According to r2SCAN, HfZn2 (P63/mmc) has an ω_p of 3.06 eV, an rms electron group velocity at E_F of 5.44 ×10⁵ m/s, a ρλ of 29.6 ×10⁻¹⁶ Ω m², a minimum plasma frequency of 2.22 eV, an ω_p,max of 3.41 eV and a product of resistivity and electron mean free path along the most favourable axis of 24.2 ×10⁻¹⁶ Ω m².

According to r2SCAN, Ba2PtAu3In4 (P-4m2) has an ω_p of 4.36 eV, an rms electron group velocity at E_F of 6.07 ×10⁵ m/s, a ρλ of 16.6 ×10⁻¹⁶ Ω m², a minimum plasma frequency of 3.50 eV, an ω_p,max of 4.72 eV and a product of resistivity and electron mean free path along the most favourable axis of 13.8 ×10⁻¹⁶ Ω m².